First-principles data

formula  space group  functional  remark  result
CaCe2ZrO6  R-3, #148  HISS  -  unit cell volume (hexagonal axes, 30 atoms) 443.8 Å³
Ti3HfCN3  P4/mmm, #123  SevenNet-l3i5 (machine-learned potential)  -  unit cell volume (8 atoms) 82.99 Å³
TiTaRu2  P4/mmm, #123  MACE-MPA-0 (machine-learned potential)  -  unit-cell volume (Z = 1) 60.61 Å³; volume per atom 15.15 Å³
Ca2ZnN2  I4/mmm, #139  HSE06  -  unit cell volume 160.6 Å³; number of atoms in the cell 10
Er3Nb2B10  P6/mmm, #191  PBE  -  conventional cell volume 158.1 Å³; number of formula units Z 1
MoPt3  P6_3/mmc, #194  r2SCAN  -  unit cell volume 122.0 Å³; number of atoms in the cell 8
RaCd2As2  P6_3/mmc, #194  HSE06  -  unit cell volume 287.3 Å³; number of formula units Z 2; volume per atom 28.73 Å³
In2Al2NP3  P3m1  AM05  -  cell volume (8 atoms) 162.9 Å³; volume per atom 20.36 Å³
Au6InSn  Fm-3m, #225  PET-OMat-S (machine-learned potential)  -  unit cell volume 619.6 Å³; number of atoms in the cell 32; volume per atom 19.36 Å³
WZrSe3Te  P3m1, #156  rev-vdW-DF2  -  unit cell volume (Z = 1) 143.5 Å³
Cr3VO6  R3  r2SCAN+U+rVV10  -  unit cell volume (hexagonal axes) 292.8 Å³; number of formula units Z 3
Al2Cr2WO12  P-1, #2  r2SCAN  -  cell volume (34 atoms) 494.0 Å³
WPd5Te  P4/mmm, #123  PBEsol  -  cell volume 118.1 Å³; number of formula units Z 1; volume per atom 16.88 Å³
Ti2NbGe6  C222, #21  PBEsol  -  cell volume V (18 atoms) 280.6 Å³
Hf2PdIn  P4/mmm, #123  r2SCAN-L  -  volume of the conventional unit cell (Z = 1) 78.86 Å³; volume per atom 19.71 Å³
Mg3PdIn  C2/m, #12  SevenNet-l3i5 (machine-learned potential)  -  unit-cell volume 423.0 Å³; number of atoms in the cell 20
GaBr3  P2_1/c, #14  rVV10  -  unit-cell volume (16 atoms) 507.0 Å³; volume per atom 31.69 Å³
CsLiSeO4  F-43m, #216  r2SCAN+D4  -  cell volume (Z = 4) 533.4 Å³
CrSi2  P6422  PBEsol  -  volume of the unit cell (9 atoms) 104.3 Å³
CaSn3Se4  Pm-3m, #221  HSE06  -  cell volume (8 atoms) 215.8 Å³
B2AsSb  P-4m2  rev-vdW-DF2  -  cell volume 64.09 Å³; number of formula units Z 1
zincblende BP  -  PET-OMAD-S (machine-learned potential)  -  unit cell volume (8 atoms) 92.28 Å³
WCrFe  Imma, #74  MS-B86bl  -  unit cell volume 146.7 Å³; number of atoms in the cell 12
Mg2Cu4SiGeS6Se2  Cm, #8  PBEsol  -  unit cell volume 623.5 Å³; number of formula units Z 2
Pt5Cu  P4/mmm, #123  r2SCAN  -  volume of the conventional unit cell (Z = 1) 88.34 Å³; volume per atom 14.72 Å³
YScInN3  P2/m, #10  r2SCAN  -  unit-cell volume (12 atoms) 155.0 Å³
Ni3Ge2  P6_3/m, #176  r2SCAN  -  volume of the conventional unit cell 754.2 Å³; number of atoms in the cell 60
Y2Ni7  R-3m, #166  r2SCAN  -  unit cell volume (hexagonal axes) 746.0 Å³; number of atoms in the cell 54
Y3ScAl4O12  Pm, #6  PBEsol  -  volume of the unit cell (Z = 1) 198.7 Å³; volume per atom 9.935 Å³
NiPtBi3  P2_1/m, #11  HSE06  -  unit cell volume 231.4 Å³; number of atoms in the cell 10
CSi7  R3, #146  PET-OMAD-S (machine-learned potential)  doubtful: the cells may differ in a second way, such as a distortion that only some of them made, so their differences needn't come from the stated change  unit-cell volume (hexagonal axes, Z = 3) 364.6 Å³; volume per atom 15.19 Å³
Ca2Ge  Pnma  r2SCANh  -  unit cell volume 334.0 Å³; number of formula units Z 4; volume per atom 27.83 Å³